According to r²SCAN+rVV10, Cs3AlBi2 in P2_1/c has a shear modulus of 4 GPa and a Young's modulus of 10 GPa.